DFT results

[SevenNet-0 (machine-learned potential)] Sn4Cu2NbZr in Cmm2, atomic ordering with Cmm2 symmetry: highest zone-centre vibration of the computed cell = 190.6 cm⁻¹, energy relative to the P4mm order = 4.955 meV/atom
[SevenNet-0 (machine-learned potential)] CuAcF6 in C2/m, pressure: 2.5 GPa: highest zone-centre vibration of the computed cell = 531.5 cm⁻¹